DFT-r2SCAN predicts that ZnAu2Pt (space group P4/mmm, no. 123) has an absorption of a small sphere in water (400 to 700 nm) of 16 μm²/μm³ and an absorption of a small sphere in water (700 to 1350 nm) of 4.3 μm²/μm³.

DFT-r2SCAN predicts that Li2CaMg10 (space group Fmmm) has an absorption of a small sphere in water (400 to 700 nm) of 12 μm²/μm³ and an absorption of a small sphere in water (700 to 1350 nm) of 2.4 μm²/μm³.

DFT-r2SCAN gives ZrScY2P4 (space group P2/m, no. 10) an absorption of a small sphere in water (400 to 700 nm) of 12 μm²/μm³ and an absorption of a small sphere in water (700 to 1350 nm) of 8.9 μm²/μm³.

DFT-r2SCAN gives MnMoTa2 (space group Fm-3m, no. 225) an absorption of a small sphere in water (400 to 700 nm) of 8.2 μm²/μm³ and an absorption of a small sphere in water (700 to 1350 nm) of 5.1 μm²/μm³.

DFT-r2SCAN gives YPt5 (space group P6/mmm) an absorption of a small sphere in water (400 to 700 nm) of 15 μm²/μm³ and an absorption of a small sphere in water (700 to 1350 nm) of 4.0 μm²/μm³.

DFT-r2SCAN gives BiPd2Ca8 (space group C2/m, no. 12) an absorption of a small sphere in water (400 to 700 nm) of 34 μm²/μm³ and an absorption of a small sphere in water (700 to 1350 nm) of 7.3 μm²/μm³.

DFT-r2SCAN predicts that Nb5Ta6Ti (space group Immm, no. 71) has an absorption of a small sphere in water (400 to 700 nm) of 17 μm²/μm³ and an absorption of a small sphere in water (700 to 1350 nm) of 3.6 μm²/μm³.

DFT-r2SCAN gives Au2Zr3 (space group P4/mmm, no. 123) an absorption of a small sphere in water (400 to 700 nm) of 22 μm²/μm³ and an absorption of a small sphere in water (700 to 1350 nm) of 4.8 μm²/μm³.

DFT-r2SCAN gives CaAuInGa (space group C2/m) an absorption of a small sphere in water (400 to 700 nm) of 13 μm²/μm³ and an absorption of a small sphere in water (700 to 1350 nm) of 5.6 μm²/μm³.

DFT-r2SCAN predicts that Al2RhRu (space group P4/mmm, no. 123) has an absorption of a small sphere in water (400 to 700 nm) of 18 μm²/μm³ and an absorption of a small sphere in water (700 to 1350 nm) of 11 μm²/μm³.

DFT-r2SCAN predicts that CuPdHf6 (space group I4/mmm, no. 139) has an absorption of a small sphere in water (400 to 700 nm) of 17 μm²/μm³ and an absorption of a small sphere in water (700 to 1350 nm) of 4.0 μm²/μm³.

DFT-r2SCAN predicts that Rh4Ti3Sc (space group P4/mmm, no. 123) has an absorption of a small sphere in water (400 to 700 nm) of 12 μm²/μm³ and an absorption of a small sphere in water (700 to 1350 nm) of 6.0 μm²/μm³.

DFT-r2SCAN gives Ga6Nb10N (space group P-31m, no. 162) an absorption of a small sphere in water (400 to 700 nm) of 13 μm²/μm³ and an absorption of a small sphere in water (700 to 1350 nm) of 4.0 μm²/μm³.

DFT-r2SCAN predicts that Rh3Dy2Si5 (space group C2/c, no. 15) has an absorption of a small sphere in water (400 to 700 nm) of 14 μm²/μm³ and an absorption of a small sphere in water (700 to 1350 nm) of 6.0 μm²/μm³.

DFT-r2SCAN predicts that In3Rh4Nb (space group I4/mmm, no. 139) has an absorption of a small sphere in water (400 to 700 nm) of 9.5 μm²/μm³ and an absorption of a small sphere in water (700 to 1350 nm) of 3.6 μm²/μm³.

DFT-r2SCAN predicts that Au5RhCa6 (space group Immm, no. 71) has an absorption of a small sphere in water (400 to 700 nm) of 39 μm²/μm³ and an absorption of a small sphere in water (700 to 1350 nm) of 6.0 μm²/μm³.